Sr3In2O4Te2 [R-3m], on the lattice of Sr3Bi2O4Te2
functional: rVV10
mean NN distance: 2.695 Å
average of the 6 shortest interatomic distances from the In site: 2.777 Å

Zr3Bi2 [R-3m, #166], on the lattice of Ti3Bi2
functional: DFT-r2SCAN
mean NN distance: 2.905 Å
average of the 11 shortest interatomic distances from the Zr site: 2.976 Å

Y5CN4 [R-3m], (11-20) surface, 3.4 Å film
functional: DFT-PBEsol
mean NN distance: 2.157 Å
height difference between the highest and lowest nuclei in the film: 1.549 Å
minimum distance between any two atoms: 2.137 Å

MnRh3Ga2 [P-3m1, #164], spins 90° spiral
functional: DFT-PBEsol
mean NN distance: 2.566 Å

Co2GaGe [Fm-3m, #225], +4.5% biaxial strain in the (001) plane, other dimensions held
functional: DFT-r2SCAN
mean NN distance: 2.558 Å
smallest first-neighbour distance of cobalt: 2.558 Å
first-shell Co bond distance (max.): 2.558 Å

Co3PtNi2 [I41/amd, #141], (001)-oriented surface, 5.3 Å film
functional: DFT-PBEsol
mean NN distance: 2.503 Å
height difference between the highest and lowest nuclei in the film: 3.506 Å
minimum distance between any two atoms: 2.501 Å

TaV2WTe8 [Imm2], on the lattice of TaNb2WTe8
functional: rVV10
mean NN distance: 2.771 Å
average of the 6 shortest interatomic distances from the V site: 2.756 Å

Rh2Ni3 [R-3m], (10-11) surface, 8.9 Å film
functional: DFT-r2SCAN
mean NN distance: 2.468 Å
height difference between the highest and lowest nuclei in the film: 8.426 Å
minimum distance between any two atoms: 2.377 Å

MnRuIrGe [F-43m, #216], (110)-oriented surface, 8.5 Å film
functional: DFT-r2SCAN
mean NN distance: 2.533 Å
height difference between the highest and lowest nuclei in the film: 6.736 Å
minimum distance between any two atoms: 2.466 Å